DFT results

Compound	Space group	Case	Theory	ZT_max (n-type, T = 900 K, κ_ph scaled from 300 K)
Cu2GaAlTe4	I-4, #82	temperature: 300	derived from AMSET without the carriers' screening of phonons (r2SCAN's bands fitted to HSE06's, with spin-orbit coupling), and from the phonons' Boltzmann equation (r2SCAN)	0.459